compound	symmetry	functional	result
zirconium tantalum technetium carbide (Zr2TaTc2C3)	I4/mmm	DFT (r2SCAN)	density 9.59 g/cc; energy above the convex hull of competing phases 6 meV/atom; cohesion energy 7.54 eV atom⁻¹; density of states at the Fermi level 0.30 per eV per atom
CuPN2	I-42d	DFT (r2SCAN)	minimum optical phonon frequency ω_min at the Γ point (imaginary modes negative) 115.9 cm^-1; one-third of the trace of the high-frequency dielectric tensor 6.073; mean long-wavelength refractive index 2.464; extraordinary minus ordinary refractive index -0.030